Simulation summary

RPBE gives the (011) surface of Zr2GeSb3 (space group Pmc21) a H adsorption energy (RPBE) of -0.48 eV.
RPBE gives the (10-1) surface of MnFeP4 (space group P2/m) a H adsorption energy (RPBE) of -0.12 eV.